Q: What does r²SCAN give for CoNi5 (P4/mmm)?
A: The magnetic moment at the Co site is 2.00 μ_B.

Q: What does r²SCAN give for tetragonal MnPd4Pt4 (I4/mmm)?
A: The magnetic moment at the Mn site is 4.08 μ_B, the magnetic moment at the Pd site is 0.30 μ_B and the magnetic moment at the Pt site is 0.30 μ_B.

Q: What does r²SCAN give for tetragonal Fe2Pt3Ag (P4/mmm)?
A: The magnetic moment at the Fe site is 3.34 μ_B.

Q: What does r²SCAN give for RbNa2Pa2O7 (I4/mmm)?
A: The magnetic moment at the Pa site is 0.04 μ_B.

Task: estimate the r²SCAN+U result for triclinic Li3MnAl2O6 (P-1).
Answer: magnetic moment at the Mn site 3.25 μ_B

Q: What does r²SCAN+U give for orthorhombic CuMgRhO4 (Imma)?
A: The magnetic moment at the Cu site is 0.64 μ_B and the magnetic moment at the Rh site is -0.44 μ_B.

Task: estimate the r²SCAN result for tetragonal FeIn3 (P4_2/mnm).
Answer: magnetic moment at the Fe site 2.36 μ_B

Task: estimate the r²SCAN result for tetragonal PaNpN2Se (I4mm).
Answer: magnetic moment at the Pa site 0.17 μ_B, magnetic moment at the Np site 3.16 μ_B and magnetic moment at the N site -0.06 μ_B